| crystal | symmetry | method | remark | v_l [km/s] | κ_min [W/mK] |
|---|---|---|---|---|---|
| BaAuZnGe2 | I-4m2 | r2SCAN meta-GGA | metallic, and in good metals electrons carry most of the heat | 3.60 | 0.52 |